First-principles data

Pnma YAlO$_3$(001) covered by R$\bar{3}$m CdCN$_2$(01$\bar{1}$2) by r2SCAN+rVV10 -> work of interfacial separation 1.56 J m⁻², shortest film–substrate distance 2.19 Å, interface dipole potential step ΔV -0.59 eV
Pnma GdScO3(001) on Pnma LaScO3(100) by r2SCAN+rVV10 -> work of interfacial separation 2.96 J m⁻², shortest film–substrate distance 2.05 Å, interface dipole potential step ΔV -0.193 eV
R$\bar{3}$m GaGeTe(0001) covered by I$\bar{4}$2m Zr$_3$GeO$_8$(001) by r2SCAN+rVV10 -> work of interfacial separation 0.290 J m⁻², shortest film–substrate distance 3.41 Å, interface dipole potential step ΔV 0.0720 eV
Fm$\bar{3}$m GeTe(100) covered by Fd$\bar{3}$m Ti$_2$C(100) by r2SCAN+rVV10 (remark: this method failed a lab check: work of separation) -> work of interfacial separation 2.02 J m⁻²